Q: What does optB88-vdW give for KScN2I2 (No. 127)?
A: The conventional cell volume (Z = 2) is 368.8 Å³.